First-principles data

| crystal | space group | system | measured | theory | remark | result |
|---|---|---|---|---|---|---|
| SrCaZnP2 | Cmc21 | at 600 K | - | r2SCAN meta-GGA | - | median free path of the heat carriers 8.8 nm; median group speed of heat-conducting phonon modes 2.3 km s⁻¹; median lifetime of heat-carrying phonons 3.5 ps |
| Sc4Au2ZnGa | R-3m | - | - | r2SCAN meta-GGA | - | plasma frequency 4.31 eV; root-mean-square Fermi velocity 4.68 ×10⁵ m/s; resistivity–mean free path product (ρλ) 13.2 ×10⁻¹⁶ Ω m²; min. plasma freq. 4.21 eV; maximum plasma frequency 4.35 eV; figure of merit ρλ along the optimal transport axis 13.0 ×10⁻¹⁶ Ω m² |
| CaAgZnSi₂ | No. 119 | - | - | RPA@r2SCAN | - | E_f -0.25 eV per atom |
| FeZrF₆ | No. 71 | - | - | r2SCAN+U and HSE06 | has imaginary modes | max. polar LO freq. 650 1/cm |
| Ca₃Ni₃Si₂ | No. 62 | - | - | r2SCAN meta-GGA | - | Ca-3d N(E_F) per eV per Ca atom 0.39; Ni-3d N(E_F) per eV per Ni atom 0.48; Si-3p N(E_F) per eV per Si atom 0.39 |
| Cu₂HfSe₃ | No. 12 | - | - | PET-OMat-S (machine-learned potential) | - | E_f -0.73 eV per atom |
| Sn₄Si₃Ge | No. 156 | +1.5% biaxial strain in (0001), no Poisson relaxation | - | r2SCAN meta-GGA | - | elastic strain energy 5.654 meV/atom; average in-plane stress (σ_xx + σ_yy)/2 (tensile > 0) 2.210 GPa |
| NiCuBi₂ | No. 164 | - | - | r2SCAN meta-GGA | - | bare conduction-electron plasma energy E_p 6.16 eV; smallest principal Drude plasma energy ħω_p 4.92 eV; lowest plasmon frequency 14.73 eV; plasmonic figure of merit −ε′/ε″ at 633 nm 0.69; fraction of incident sunlight absorbed by an opaque specimen 29 %; luminous transmittance T_lum for a 10 nm thin film 21 % |
| SrEuI₂F₂ | No. 99 | - | - | HSE06 hybrid DFT | - | calculated 1L band gap 3.69 eV |
| K₂VCl₄F | No. 123 | - | - | HSE06 hybrid DFT | - | calculated smallest valence-to-conduction band separation at the same k-point 3.21 eV |
| MoO(P₂O₇) | No. 14 | - | - | r2SCAN meta-GGA | - | electron effective mass m_n* (density of states) 12 mₑ; effective density of states in the conduction band at 300 K 1e+21 cm⁻³; CB1–CB2 separation 0.00 eV; hole eff. mass 13 mₑ; m_h* (DOS) 13 mₑ; hole effective density of states (Nv) at 300 K 1.1e+21 cm⁻³ |
| NbPd₁₂Sn₃ | No. 123 | - | - | r2SCAN meta-GGA | - | average interband ε₂ between 800 and 2500 nm 47 |
| CsNiPO₄·6H₂O | No. 216 | - | - | r2SCAN+U and HSE06 | has imaginary modes | electronic part of the relative permittivity (ε_el) 2.27; index of refraction 1.51; birefringence magnitude 0.000; sub-bandgap reflectance 0.041; optical polarizability 17.8 Å³ per formula unit; max. polar LO freq. 3318 1/cm |
| MnGe | C2/m | - | - | r2SCAN meta-GGA | - | plasma frequency 2.33 eV; root-mean-square Fermi velocity 3.28 ×10⁵ m/s; resistivity–mean free path product (ρλ) 31.8 ×10⁻¹⁶ Ω m²; min. plasma freq. 1.71 eV; maximum plasma frequency 3.20 eV; figure of merit ρλ along the optimal transport axis 17.9 ×10⁻¹⁶ Ω m² |
| YVO₄ | No. 141 | Pt on the vanadium site, Pt doping level: 25% | - | WC | - | cell spin magnetic moment 1 μ_B; largest atomic spin magnetic moment 0.424 μ_B |
| Ca6Ge2O | Fm-3m | - | - | HSE06 + spin-orbit coupling | - | intrinsic carrier concentration at 600 K 4.9e+16 cm⁻³; intrinsic carrier concentration at 900 K 1.3e+18 cm⁻³ |
| K₂Mg₂Si₂O₇ | No. 162 | T = 300 K | - | r2SCAN meta-GGA | - | cubic-to-harmonic force ratio in percent at classical thermal displacements 14; Γ_4ph as a percentage of Γ_total for heat-carrying phonons 7; coherence contribution to lattice thermal conductivity in percent 6 |
| α-Hg3S2Cl2 | I213 | at 300 K | - | r2SCAN+rVV10 | - | cubic-to-harmonic force ratio in percent at classical thermal displacements 21; Γ_4ph as a percentage of Γ_total for heat-carrying phonons 24; coherence contribution to lattice thermal conductivity in percent 15 |
| TiRh₆Al₅ | No. 65 | - | - | r2SCAN meta-GGA | - | average interband ε₂ between 800 and 2500 nm 22 |
| Ti2CoB2 | P4/mbm | - | - | r2SCAN meta-GGA | - | E_f -0.79 eV per atom |
| ZnSbO₂Cl | No. 11 | - | - | r2SCAN+rVV10 | - | electron effective mass m_e* at 9° to [101̄] 0.54 mₑ; m_e* along b 0.68 mₑ; electron effective mass m_e* at 22° to [101] 0.87 mₑ |
| Tl5BiSe4 | C2/m | (010) surface, 6.4 Å film | - | DFT (PBEsol) | doubtful: the gap is so narrow that the bands may be crossed or inverted | calculated lowest direct bandgap 0.123 eV |
| Mg₃Al₂SiO₈ | No. 8 | biaxial ε_∥ = -0.5%, (010) plane | - | r2SCAN meta-GGA | - | average electron effective mass 0.38 mₑ |
| Au₂AgIn₂Sn | No. 115 | biaxial ε_∥ = -2.25%, (001) plane | - | r2SCAN meta-GGA | without LO-TO splitting | highest phonon wavenumber at q = 0 (without LO–TO splitting) 154 1/cm |
| Hf3Te4 | P63/m | - | - | r2SCAN+rVV10 | - | average QTAIM atomic volume of Hf 15.7 Å^3; average QTAIM atomic volume of Te 36.0 Å^3 |
| Nb5AlAs2 | I4/mcm | - | - | r2SCAN meta-GGA | - | bare conduction-electron plasma energy E_p 3.15 eV; smallest principal Drude plasma energy ħω_p 2.85 eV; lowest plasmon frequency 20.69 eV; fraction of incident sunlight absorbed by an opaque specimen 41 %; luminous transmittance T_lum for a 10 nm thin film 18 %; spectral width of the hyperbolic regime 0.00 eV |
| MgRhZn | No. 107 | - | - | rSCAN | doubtful: it includes the strain energy of another functional's geometry | E_f -0.44 eV per atom |
| TiP₂O₆F₂ | No. 164 | - | - | r2SCAN+rVV10 shifted to the HSE06 gap | - | n_⊥c (λ = 589 nm) 1.82; index of refraction along c at a wavelength of 589 nm 1.69 |
| Y₄IrTe | No. 62 | - | - | r2SCAN meta-GGA | - | Y-4d N(E_F) per eV per Y atom 0.79; Ir-5d N(E_F) per eV per Ir atom 0.21; Te-5s N(E_F) per eV per Te atom 0.007; Te-5p N(E_F) per eV per Te atom 0.040 |
| Zr₄NiPt₃Ge₄ | No. 6 | - | - | DFT (PBEsol) | doubtful: the average over energy may be far from the value at the Fermi level itself, and can even change the other way | electronic DOS in a window of about ±0.4 eV centered on the Fermi energy 0.332 states/eV per atom |
| GdVO3 | P-1 | - | GdVO3 (perovskite, Pnma): density = 7.41 g/cm³ (from unit-cell volume) | r2SCAN+U | - | formation energy relative to the convex hull 163 meV/atom; ρ_calc 6.78 g/cm^3 |
| Tl₂UF₆ | No. 71 | - | - | r2SCAN+U | - | number of 5f electrons per uranium atom in filled states 2.6; U 5f-band center vs. VBM (occupied states) -1.18 eV; number of 2p electrons per fluorine atom in filled states 5.5; F 2p-band center vs. VBM (occupied states) -4.72 eV |